When Ba2CuSnS5 (Cmc21) is calculated with r2SCAN+rVV10, the density is 4.55 g/cm³.